r²SCAN+rVV10 shifted to the HSE06 gap gives P2H in No. 12 a calculated onset above band gap of 0.20 eV, an onset of direct absorption at 10 per μm of 3.44 eV, a direct absorption at 589 nm of 0.00 per μm and an efficiency of an ideal solar cell 0.5 μm thick by direct absorption of 9.8 %.

HSE06 gives SnAuPt4(0 0 1) in No. 11 (20.8 Å slab) (remark: doubtful: it includes the strain energy of another functional's geometry) a surface energy of 1.18 J/m2.

PBEsol gives Ir9CrV2 in No. 123 a formation energy of -0.39 eV/atom.

r2SCAN gives Zn2PbSiAs4 in I-4 a calculated band gap of 0.30 eV.

r2SCAN predicts that Y4InSi in P21/m has a density of 5.04 g/cm³.

PET-OMat-S (machine-learned potential) predicts that Ti4Si2CdSb5 in No. 38 (middle one of the dopant pairs) has an interaction energy of the pair (negative for attraction) of 0.033 eV.

r2SCAN gives ZrAg2CaF8 in No. 47 an electron density of states mass of 0.67 m_e, an effective density of conduction states at 300 K of 1.4e+19 per cm³, a distance to the next conduction band of 0.65 eV, a hole mass of 13 m_e, a hole density of states mass of 14 m_e and an effective density of valence states at 300 K of 1.4e+21 per cm³.

r2SCAN predicts that TiP2 in No. 129 has a nearest neighbours (P–P) of 2.39 Å and a nearest neighbours (Ti–P) of 2.57 Å.

r²SCAN+rVV10 with HSE06 band edges predicts that the BiNbO4(100)/RbHoSe2(10-14) interface (remark: 4f levels left out) has a valence offset (film less substrate) of -2.54 eV and a conduction offset (film less substrate) of -0.96 eV.

HSE06 predicts that the complex formed by scandium replacing magnesium and a magnesium vacancy defect in periclase (MgO) has a binding energy (positive if they attract) (Fermi level at the valence band's top) of 0.03 eV, a binding energy (positive if they attract) (Fermi level at mid-gap) of 1.05 eV, a binding energy (positive if they attract) (Fermi level at the conduction band's bottom) of 0.77 eV and a binding energy (positive if they attract) (between neutral defects) of 6.25 eV.

r²SCAN+rVV10 predicts that the Ni3C(01-12)/SnO2(100) interface has a shortest distance across of 1.88 Å and an interface dipole of -1.75 eV.

r2SCAN gives CuRh2MgB in No. 123 an interband ε2 (3 eV) of 16 and an interband ε2 (5 eV) of 5.1.

r²SCAN+rVV10 gives TlCrHfSe4 in P2/m a Neel temperature of 63 K, a mean field temperature of 127 K, a Curie Weiss temperature of 58 K, a magnon bandwidth of 41 meV, a fastest magnon speed of 6.0 km/s and a slowest magnon speed of 1.7 km/s.

r2SCAN gives Pd2BaGe in No. 166 a unscreened plasma energy of free electrons of 5.75 eV, a least unscreened plasma energy over polarisations of 1.65 eV, a lowest plasmon of 9.88 eV, a plasmonic quality −ε1/ε2 at 633 nm of 0.01, a sunlight absorbed by an opaque piece of 41 % and a daylight through a 10 nm film of 40 %.

r2SCAN gives Ga2SrSe4 in No. 66 (remark: the crystal is unstable) an energy to give off solid Se of 1.13 eV per Se atom.

PET-OMAD-S (machine-learned potential) gives Ge5SSe2Te2 in No. 160 a shear modulus (Hill average) of 25.29 GPa, a Young's modulus (Hill average) of 63.40 GPa, an elastic constant C11 of 94.22 GPa, an elastic constant C12 of 26.58 GPa, an elastic constant C13 of 28.74 GPa and an elastic constant C33 of 48.11 GPa.

r²SCAN+rVV10 shifted to the HSE06 gap predicts that RbLaHgSe3 in Cmcm has a refractive index at 589 nm (along a) of 2.69, a refractive index at 589 nm (along b) of 2.56 and a refractive index at 589 nm (along c) of 2.73.

r²SCAN+U gives ZnV2O10P2 in No. 43 a mean Bader basin volume (Zn) of 10.6 Å³, a mean Bader basin volume (V) of 7.1 Å³, a mean Bader basin volume (P) of 2.7 Å³ and a mean Bader basin volume (O) of 12.7 Å³.

r²SCAN+rVV10 gives Cs3AsTe3 in No. 198 a bulk modulus of 10 GPa.

r2SCAN predicts that La2NiPd3Ge4 in P-4m2 has a nearest neighbours (Ni–Ge) of 2.49 Å, a nearest neighbours (Pd–Ge) of 2.49 Å and a nearest neighbours (La–Ni) of 3.31 Å.

r²SCAN+rVV10 with HSE06 band edges gives selenium on the mercury site in Cd2HgSe3 in No. 9 (remark: further charges may be stable) a zero phonon line (electron capture at charge +1) of 0.59 eV, a relaxation energy (electron capture at charge +1) of 0.48 eV, a mean phonon energy (electron capture at charge +1) of 18 meV, a lower bound on the Huang Rhys factor (electron capture at charge +1) of 26.9 and a classical barrier to nonradiative capture (electron capture at charge +1) of 0.01 eV.

HSE06 predicts that hydrogen in an interstitial position in cubic Mg3P2 has a transition level above valence band (+1/-1) of 1.44 eV and a transition level below conduction band (+1/-1) of 0.80 eV.

r2SCAN predicts that In2RhCa3 in No. 15 has a volume of 27.0 Å³/atom.

r2SCAN predicts that Sc2IrIn8 in P4/mmm has a states at Fermi level with spin-orbit coupling of 0.37 per eV per atom.

r2SCAN predicts that IrFePuU in No. 216 has a states at the Fermi level of 0.86 per eV per atom.

r²SCAN+U+rVV10 predicts that FeCsCl4(0 0 1) in No. 62 (top layer Cl, then Cl and CsCl2) has a moment within spheres of topmost atoms (Fe) of 3.89 μB.

r²SCAN+rVV10 with HSE06 band edges predicts that the Al5C3N(0001)/TiO2(110) [P4_2/mnm] interface has a valence offset (film less substrate) of 2.48 eV and a conduction offset (film less substrate) of 1.40 eV.

r2SCAN predicts that TiTa in No. 164 (superlattice period 4 + 4) has a volume of 17.9 Å³/atom.

r²SCAN+rVV10 predicts that TiCu2Cs2Se4 in No. 132 has a nearest neighbours (Ti–Se) of 2.40 Å, a nearest neighbours (Cu–Se) of 2.46 Å and a nearest neighbours (Cs–Se) of 3.66 Å.

a hydrogen-like model (on r²SCAN's band mass) gives boron replacing magnesium in antifluorite Mg2C (remark: a hydrogen-like estimate) a defect's donor level by DD-RSH-CAM, below the conduction-band bottom of 0.02 eV and a defect's deepest level by DD-RSH-CAM, from the nearer band edge of 0.02 eV.

r2SCAN predicts that Au6Ca5Si4 in No. 8 has a plasma frequency of 2.42 eV, a rms Fermi velocity of 3.37 ×10⁵ m/s, a resistivity times mean free path of 36.3 ×10⁻¹⁶ Ω m², a lowest plasma frequency of 1.22 eV, a highest plasma frequency of 3.43 eV and a resistivity times mean free path along best axis of 18.5 ×10⁻¹⁶ Ω m².

r²SCAN+U gives CrNaCs2F6 in No. 166 a nearest neighbours (Cr–F) of 1.92 Å, a nearest neighbours (Na–F) of 2.25 Å and a nearest neighbours (Cs–F) of 3.11 Å.